Formula	Symmetry	Theory	Result
trigonal Ti₁₀CuSn₇	P3̄1m, no. 162	r²SCAN	cell volume V 330.1 Å³; number of atoms in the cell 18; volume per atom 18.34 Å³
PbCuAsS3	Pmn21	HSEsol	conventional cell volume 533.3 Å³; number of atoms in the cell 24
cubic potassium telluride (K₂Te)	Fm3̄m, no. 225	WC	unit cell volume 531.3 Å³; number of formula units Z 4
L11 PtPd	-	r²SCAN	unit cell volume (hexagonal axes) 90.64 Å³; number of atoms in the cell 6
monoclinic Al₃GaSe₆	Cm, no. 8	r²SCAN	volume of the conventional unit cell 557.3 Å³; number of formula units Z 2
trigonal AlMo	P3m1, no. 156	r²SCAN	unit-cell volume 93.57 Å³; number of atoms in the cell 6
tetragonal PbAl₂HfO₆	P4/mmm, no. 123	GGA-PBEsol	volume of the conventional unit cell 100.7 Å³; number of atoms in the cell 10; volume per atom 10.07 Å³
monoclinic CoZn₂Si	P2₁, no. 4	r²SCAN	volume of the conventional unit cell 606.2 Å³; number of atoms in the cell 48; volume per atom 12.63 Å³
cubic WZn₆	Fm3̄m, no. 225	HSEsol	cell volume V (28 atoms) 439.1 Å³
orthorhombic TiPdSi₂	Pmc2₁, no. 26	GGA-PBEsol	unit cell volume 115.8 Å³; number of formula units Z 2; volume per atom 14.47 Å³
hexagonal LaSc₇	P6̄m2, no. 187	PET-OMat-S (machine-learned potential)	cell volume V (8 atoms) 208.8 Å³
rhombohedral ordered Cd₀.₇₅Zn₀.₂₅S₀.₅Te₀.₅	R3m, no. 160	HSE	conventional cell volume (hexagonal axes, 24 atoms) 687.4 Å³
SiSO	I212121	WC	cell volume V (12 atoms) 216.2 Å³; volume per atom 18.01 Å³
MgZnHg4S5Se	Cm	r²SCAN	unit cell volume 594.5 Å³; number of atoms in the cell 24
orthorhombic Sc₃Cu₄Ge₄	Immm, no. 71	r²SCAN	unit cell volume (Z = 2) 346.3 Å³
orthorhombic TiSn₃O₈	Immm, no. 71	r²SCAN	volume of the unit cell 281.7 Å³; number of formula units Z 2; volume per atom 11.74 Å³
orthorhombic Ta₂WGe₂Si₄	C222, no. 21	PET-MAD-S 1.6 (machine-learned potential)	unit cell volume (18 atoms) 259.9 Å³
Mn2Ir4HgGe	R-3m	PET-OMat-S (machine-learned potential)	unit-cell volume (hexagonal axes) 359.8 Å³; number of formula units Z 3
alpha-zinc orthovanadate	-	r2SCAN+rVV10	conventional cell volume (52 atoms) 570.4 Å³; volume per atom 10.97 Å³
Cs6CoZnCl10	I-42m	GGA-PBEsol	cell volume (Z = 2) 1190 Å³
Sc2ZrGa	Pmmm	GGA-PBEsol	unit-cell volume (Z = 1) 80.79 Å³
monoclinic SnCdGe₂N₄	Cm, no. 8	PET-OMat-S (machine-learned potential)	conventional cell volume (Z = 2) 226.5 Å³
hexagonal La₃CuGeSe₇	P6₃, no. 173	PET-MAD-S 1.6 (machine-learned potential)	unit-cell volume (24 atoms) 622.2 Å³; volume per atom 25.93 Å³
orthorhombic copper cobalt tin sulfide (Cu₂CoSnS₄)	Fmm2, no. 42	GGA-PBEsol	unit cell volume (32 atoms) 595.8 Å³